r2SCAN predicts that a Fe2MnGa(101) slab (I4/mmm) (terminated by a half layer of Mn, with Fe beneath) has a surface energy averaged over both terminations of 1.98 J/m^2 and an average isotropic surface stress (positive = tensile) of 1.9 N/m.
r²SCAN+rVV10 predicts that Ba2Ni2Cu (R-3m) has a Ni–Cu nearest-neighbor distance of 2.43 angstrom and a Ba–Ni nearest-neighbor distance of 2.73 angstrom.
r2SCAN gives a self-trapped electron in Bi10O12(SeO4)3 (C2) a trapping energy E_trap of 1.32 eV, a trap level below the conduction band edge of 3.09 eV and a structural distortion energy ΔE_dist of 1.77 eV.
r2SCAN predicts that NaPO3 (P-1) (at 300 K) has a κ_L ∥ c (within one 100 nm grain) of 1.0 W/(m·K).
r2SCAN gives the (101) surface of Li2Hf2IrPtAlSn (I212121) a surface energy of 1.80 J/m^2.
PBEsol predicts that double perovskite Ba2ScTaO6 (Fm-3m) has a Voigt–Reuss–Hill shear modulus of 100.3 GPa, a Hill Young's modulus E_H of 249.8 GPa, an elastic constant C11 of 308.1 GPa, an elastic constant C12 of 90.38 GPa and an elastic constant C44 of 95.06 GPa.
HSE06 gives the (110) surface of CaTiF5 (C2/c) (ending in F over F and F, from the bulk band edges) a valence band maximum below the vacuum level of 7.79 eV.
r2SCAN predicts that LaAuGe (P63mc) has a ΔE_f of -0.98 eV atom⁻¹.
r²SCAN+rVV10 gives NaInBr2 (Fd-3m) an energy above the ground-state hull of 56 meV per atom, a cohesive energy of 2.90 eV atom⁻¹ and a ρ_calc of 4.05 g/cm³.
r2SCAN predicts that Ag5BiO5 (C2/m) has a volume of 14.6 Å³/atom.
r²SCAN+rVV10 gives a neutral Ca interstitial in Ca5P3H (P6_3/mcm) (36-atom cell) (remark: doubtful: the moment doesn't fit the electron count, so bands are partly filled on this k-mesh) a total magnetic moment per cell of 1.114 Bohr magnetons and a maximum atom-resolved spin moment of 0.087 Bohr magnetons.
r2SCAN gives Au2HfAl (P6_3/mmc) (remark: metallic, and in good metals electrons carry most of the heat) a bulk-to-shear modulus ratio of 2.90, a longitudinal speed of sound of 4.08 km s⁻¹, a transverse sound velocity of 1.98 km s⁻¹, a Debye velocity of 2.23 km s⁻¹, a Debye temp. of 252 K and a minimal lattice thermal conductivity (k_min) of 0.65 W/(m·K).
PBEsol+DMFT at 600 K with a fixed double counting, paramagnetic gives Mn2Se3 (R-3) (double counting: fixed, bands: pbesol, kelvin: 600) a paramagnetic DMFT band gap of 0.0 eV, a largest persistent on-site moment along one axis in the paramagnetic DMFT solution of 3.86 Bohr magnetons and a largest DMFT instantaneous local moment m_inst along the spin quantisation axis of 3.99 Bohr magnetons.
HSE06 predicts that a random solid solution of LaTi0.75V0.25O3 (Pnma) has a calculated E_gap of 1.33 eV.
r²SCAN+U predicts that Cs2RbPuF6 (Fm-3m) has a mean Bader atomic volume of cesium of 40.5 Å3, a mean Bader atomic volume of rubidium of 24.2 Å3, a mean Bader atomic volume of plutonium of 18.6 Å3 and a mean Bader atomic volume of fluorine of 19.2 Å3.
r2SCAN gives Ru2O2F3 (C2/c) an elastic constant C11 of 277 GPa, an elastic constant C12 of 85.0 GPa, an elastic constant C13 of 66.5 GPa, an elastic constant C22 of 198 GPa, an elastic constant C23 of 103 GPa and an elastic constant C33 of 171 GPa.
AM05 gives FePb (P6/mmm) (spins parallel) a mean density of states in a window of roughly ±0.2 eV centred on E_F of 0.813 states/eV per atom, a spin polarization near the Fermi level of -24.09 % and a maximum atom-resolved spin moment of 2.218 Bohr magnetons.
r²SCAN+U, of the electrons alone, at long wavelengths gives Li5Cu3Ti4O12 (C2/m) a linear birefringence of 0.264 and an optical refractive index of 2.290.
PBEsol gives Nb2O3F3 (I213) a smallest principal plasma frequency of 2.89 eV, an intraband plasma frequency maximised over crystal directions of 2.89 eV, a plasma frequency ω_p along a of 2.89 eV, a plasma frequency ω_p along b of 2.89 eV, a c-axis plasma frequency of 2.89 eV and an rms Fermi velocity of 3.53 10⁵ m/s.
r2SCAN predicts that DyCo(CN)6 (P63/mmc) has an in-plane electron effective mass m*_ab of 2.0 mₑ and an electron effective mass along [001] of 1.8 mₑ.
r²SCAN+U+rVV10 predicts that a C4H12N2O10P2V2(011) slab (P2_1/c) (O-terminated, with H beneath, from the bulk band edges) has a surface electron affinity of 3.52 eV.
r²SCAN+rVV10 with HSE06 band edges predicts that a Cd monovacancy in ordered Cd0.5Zn0.5Se (P3m1) (in the growth that favours it most) (remark: further charges may be stable) has a formation energy (E_F = E_g/2) of 1.19 eV.
r2SCAN gives AgRuF6 (F-43m) a Ru–F nearest-neighbor distance of 1.87 angstrom and an Ag–F nearest-neighbor distance of 2.78 angstrom.
r2SCAN predicts that ZrNbO4 (Cmmm) has a Nb NQCC (absolute value) of 52.1 MHz and a position of the highest-frequency peak in the niobium NQR spectrum of 8.20 MHz.